Simulation summary

Task: estimate the HSE result for EuCmO4 [No. 166].
Answer: computed Eg (one spin channel) 5.98 eV

Q: What does HSE give for Ba2Pt3RhO12 [R-3m]?
A: The computed Eg (one spin channel) is 3.88 eV.